r2SCAN meta-GGA run on Ca₃Ag₂Sn (P4/mmm) finished: bulk modulus = 41 GPa
r2SCAN+U run on Ba₂NiTaO₆ (Fm3̄m) finished: plasma frequency = 2.64 eV, rms Fermi velocity = 4.71 ×10⁵ m/s, resistivity times mean free path = 34.8 ×10⁻¹⁶ Ω m², spin polarisation of current = 100 %
r2SCAN meta-GGA run on Sc₂NiGe₃ (Cm) finished: plasma frequency = 3.22 eV, rms Fermi velocity = 3.30 ×10⁵ m/s, resistivity times mean free path = 16.6 ×10⁻¹⁶ Ω m², lowest plasma frequency = 2.88 eV, highest plasma frequency = 3.47 eV, resistivity times mean free path along best axis = 13.2 ×10⁻¹⁶ Ω m²
r2SCAN meta-GGA run on Li₁₄Mn₂O₉ (P3̄) finished: volume = 9.3 Å³ per atom
HSE06 hybrid DFT run on Tm₂NiAs₂ (P6₃/mmc), electron carriers finished: Seebeck coefficient at 600 K (doping 1e+18 per cm³) = -22 μV/K, Seebeck coefficient at 600 K (doping 1e+19 per cm³) = -22 μV/K, Seebeck coefficient at 600 K (doping 1e+20 per cm³) = -24 μV/K, Seebeck coefficient at 600 K (doping 1e+21 per cm³) = -33 μV/K
HSE06 hybrid DFT run on juangodoyite Na₂Cu(CO₃)₂ finished: sizes of the largest moments within atomic spheres (Cu) = 0.74 μB
r2SCAN meta-GGA run on zavaritskite (BiOF) (P4/nmm) finished: electronic permittivity by r2SCAN = 4.57
r2SCAN+SOC run on Zr₄BN₃ (Pm3̄m) finished: formation energy = -1.67 eV per atom
r2SCAN meta-GGA run on TaCuZn (I4mm) finished: absorption of a small sphere in water (400 to 700 nm) = 17 μm²/μm³, absorption of a small sphere in water (700 to 1350 nm) = 6.3 μm²/μm³
HSE06 hybrid DFT run on K2SnBrI3 (I4mm) finished: calculated smallest direct gap = 1.321 eV
r2SCAN+U run on GaCr2VO6 (R3) finished: elastic constant (C15) = 1.7 GPa
SOGGA run on Ba2CaMgZn2Se6 (C2/m) finished: volume = 25.0 Å³ per atom
r2SCAN meta-GGA run on Zr₄O (R3̄) finished: electrons per atom (filled shells, Zr 4d) = 2.9, band centre from the Fermi level (filled shells, Zr 4d) = -1.56 eV, electrons per atom (filled shells, O 2p) = 4.8, band centre from the Fermi level (filled shells, O 2p) = -7.06 eV
HSE06 hybrid DFT run on KLi₂F₃ (Immm), +0.8% biaxial strain in the (010) plane finished: longest distance from K to its first shell of neighbours = 3.502 Å, strain normal to the (010) plane = -0.757 %
r2SCAN with HSE06 band edges run on ordered Mg₀.₂Zn₀.₈S (P3m1), V_Mg, site 1a at 0 0 0, in the growth that favours it most finished: formation energy with Fermi level in mid gap = 1.19 eV
r2SCAN meta-GGA run on Ag₂GaAlO₄ (P3̄m1) finished: electrons per atom (filled shells, Al 3p) = 0.7, band centre from the valence band top (filled shells, Al 3p) = -4.67 eV, electrons per atom (filled shells, O 2p) = 5.1, band centre from the valence band top (filled shells, O 2p) = -3.65 eV